## trigonal InAlN2 (P3m1)
PBEsol results
conventional cell volume: 51.45 Å³
number of formula units Z: 1

## zinc-blende GaP (F-43m)
CHGNet 0.3.0+D3(BJ) (machine-learned potential) results
conventional cell volume: 161.2 Å³
number of formula units Z: 4

## Sc2AlAs3 (P-6m2)
MACE-MPA-0 (machine-learned potential) results
unit cell volume: 121.8 Å³
number of formula units Z: 1

## Pb3ZrTi2O9 (Pmm2)
PW91 results
unit cell volume: 208.8 Å³
number of formula units Z: 1

## orthorhombic CoCuInBi (Pmc2_1)
PET-OMat-S (machine-learned potential) results
unit cell volume: 148.9 Å³
number of atoms in the cell: 8

## trigonal Te
PBE results
volume of the conventional unit cell (3 atoms): 103.8 Å³

## La5ScO9 (P3m1)
PBEsol results
conventional cell volume (Z = 1): 231.2 Å³

## hexagonal TlGdS2 (P6_3/mmc)
r²SCAN+rVV10 results
unit-cell volume (Z = 2): 210.1 Å³
volume per atom: 26.26 Å³

## orthorhombic Ag2HgGeSeS3 (Pmn2_1)
r²SCAN+rVV10 results
unit cell volume: 373.9 Å³
number of formula units Z: 2
volume per atom: 23.37 Å³

## LiNb2Pd2 (I4/mmm)
r²SCAN results
cell volume (Z = 2): 153.5 Å³

## CaF2-type NiSi2
PBEsol results
cell volume V: 157.4 Å³
number of atoms in the cell: 12

## trigonal InGaAlAs3 (P3m1)
PBE results
conventional cell volume (Z = 1): 153.2 Å³

## rhombohedral SnS2 (R-3m)
r²SCAN+rVV10 results
unit cell volume (hexagonal axes, Z = 9): 623.4 Å³

## tetragonal Cu2InAlTe4 (I-42m)
r²SCAN results
conventional cell volume: 460.8 Å³
number of atoms in the cell: 16

## triclinic Na4CrO5 (P-1)
r²SCAN+U results
volume of the unit cell (20 atoms): 317.4 Å³

## tetragonal SrO2 (I4/mmm)
rev-vdW-DF2 results
unit cell volume: 83.76 Å³
number of atoms in the cell: 6
volume per atom: 13.96 Å³

## trigonal LiNi6Ag2F18 (P321)
PBE+U results
unit cell volume (Z = 1): 319.7 Å³

## monoclinic IrCu3 (C2/m)
PET-OMat-S (machine-learned potential) results
unit-cell volume (Z = 2): 101.3 Å³

## monoclinic Ga3AlN4 (Pm)
r²SCAN results
unit cell volume: 89.04 Å³
number of atoms in the cell: 8

## Nb2PdS6 (C2/m)
rVV10 results
unit cell volume (Z = 2): 359.3 Å³
volume per atom: 19.96 Å³

## cubic CaCu4Sn (F-43m)
PBEsol results
unit cell volume: 363.8 Å³
number of formula units Z: 4

## tetragonal Sr9MgSi10P20 (I-4)
r²SCAN+rVV10 results
cell volume V (Z = 2): 1799 Å³

## tetragonal Cs2SrCaBi2 (P-4m2)
r²SCAN+rVV10 results
cell volume: 280.9 Å³
number of atoms in the cell: 6

## tetragonal Ca4AlSn3 (I4/mcm)
r²SCAN results
conventional cell volume: 885.8 Å³
number of formula units Z: 4

## cubic PbMgYTaO6 (F-43m)
PBEsol results
volume of the conventional unit cell: 490.2 Å³
number of atoms in the cell: 40
volume per atom: 12.26 Å³

## rhombohedral Fr2Cu3SnF12 (R-3m)
r²SCAN results
cell volume V (hexagonal axes, 54 atoms): 905.0 Å³
volume per atom: 16.76 Å³

## monoclinic Na2CaCdF6 (P2_1/c)
r²SCAN results
cell volume (20 atoms): 281.4 Å³

## cubic Na2SnCl6 (Fm-3m)
PBEsol results
volume of the conventional unit cell (Z = 4): 924.5 Å³
volume per atom: 25.68 Å³

## monoclinic Ba2Ca2SiGeS8 (Pm)
PET-MAD-S 1.6 (machine-learned potential) results
volume of the unit cell: 354.7 Å³
number of formula units Z: 1

## BTe (P-3m1)
r²SCAN+D3(BJ) results
unit cell volume (4 atoms): 84.20 Å³

## orthorhombic KOCN (Ima2)
r²SCAN results
unit-cell volume (Z = 4): 255.0 Å³

## monoclinic AsS2 (C2)
rev-vdW-DF2 results
remark: doubtful: it relaxed to a cell whose proportions differ from the given one's by over 8%
volume of the conventional unit cell (Z = 8): 533.6 Å³